formula  space group  theory  result
Co3P6O20  C222_1, no. 20  r²SCAN+U  magnetisation 0.086 T
potassium copper manganese chloride (K2CuMnCl6)  I4/mmm, no. 139  r²SCAN+U  magnetisation 0.19 T
Tl3RhPa2Se6  C2/m  r²SCAN+rVV10  magnetisation 0.066 T; spin polarisation at Fermi level 49 %
intermetallic RhPd7Cu4  P-1, no. 2  DFT (r2SCAN)  magnetisation 0.12 T; spin polarisation at Fermi level -23 %
HfNi15Al4  P4/mmm  DFT (r2SCAN)  magnetisation 0.18 T; spin polarisation at Fermi level -68 %
CaCuSi4O10  P4/ncc  r²SCAN+U  magnetisation 0.058 T
strontium copper iron oxide (Sr4CuFe3O12)  Im-3m, no. 229  r²SCAN+U  magnetisation 0.54 T; spin polarisation at Fermi level -30 %
copper iron sulfide (CuFeS4)  P2/m, no. 10  DFT (r2SCAN)  magnetisation 0.036 T; spin polarisation at Fermi level -6 %
VOF2  C2  r²SCAN+U  magnetisation 0.078 T
CsPuHCl6  P1, no. 1  r²SCAN+rVV10  magnetisation 0.17 T
Cu6MgO8  Fm-3m  DFT (r2SCAN)  magnetisation 0.13 T; spin polarisation at Fermi level 64 %
Mn4GeSe8  R-3m  DFT (r2SCAN)  magnetisation 0.56 T; spin polarisation at Fermi level 98 %
cesium plutonium oxide (Cs2Pu3O6)  C2/m, no. 12  DFT (r2SCAN)  magnetisation 0.70 T; spin polarisation at Fermi level 100 %
thallium rhodium tungsten oxide (Tl2RhW3O12)  C2/m, no. 12  DFT (r2SCAN)  magnetisation 0.043 T; spin polarisation at Fermi level -100 %
barium platinum scandium oxide (Ba3Pt2ScO9)  P-3m1, no. 164  DFT (r2SCAN)  magnetisation 0.058 T; spin polarisation at Fermi level -89 %
intermetallic BaSr8  I4/mmm, no. 139  DFT (r2SCAN)  magnetisation 0.036 T; spin polarisation at Fermi level 2 %
Mn6GeSi  Amm2  DFT (r2SCAN)  magnetisation 0.55 T; spin polarisation at Fermi level -22 %
cesium calcium copper fluoride (Cs2CaCu3F12)  R-3m, no. 166  DFT (r2SCAN)  magnetisation 0.063 T; spin polarisation at Fermi level 52 %
Na3CeSb2S6  C2/m  DFT (r2SCAN)  magnetisation 0.041 T
C9H16ClCuNO8  P-1, no. 2  r²SCAN+rVV10  magnetisation 0.034 T
intermetallic HfFe5  F-43m, no. 216  DFT (r2SCAN)  magnetisation 1.71 T; spin polarisation at Fermi level -34 %
cesium cerium cobalt sulfide (CsCeCoS3)  Cmcm, no. 63  r²SCAN+rVV10  magnetisation 0.14 T; spin polarisation at Fermi level -100 %
intermetallic Ni3Pt4Al2  C2/m, no. 12  DFT (r2SCAN)  magnetisation 0.19 T; spin polarisation at Fermi level -44 %
intermetallic Ba2Sr3Bi3  P6_3/mcm, no. 193  r²SCAN+rVV10  magnetisation 0.032 T; spin polarisation at Fermi level -4 %
intermetallic Sc8IrZn2  C2/m, no. 12  DFT (r2SCAN)  magnetisation 0.076 T; spin polarisation at Fermi level 9 %
lithium manganese platinum oxide (Li2MnPtO6)  C2, no. 5  DFT (r2SCAN)  magnetisation 0.11 T; spin polarisation at Fermi level 100 %
cesium beryllium plutonium fluoride (CsBe2PuF8)  R32, no. 155  DFT (r2SCAN)  magnetisation 0.29 T
K3Pu3TeS8  R-3m, no. 166  r²SCAN+rVV10  magnetisation 0.41 T
Ag2CuBrCl3  R-3m, no. 166  r²SCAN+U  magnetisation 0.073 T; spin polarisation at Fermi level -76 %
La2Mg  I4/mmm  DFT (r2SCAN)  magnetisation 0.089 T; spin polarisation at Fermi level 16 %
CuTi4Se8  F-43m  DFT (r2SCAN)  magnetisation 0.027 T; spin polarisation at Fermi level 53 %
K3GdP2S8  P2_1, no. 4  r²SCAN+rVV10  magnetisation 0.23 T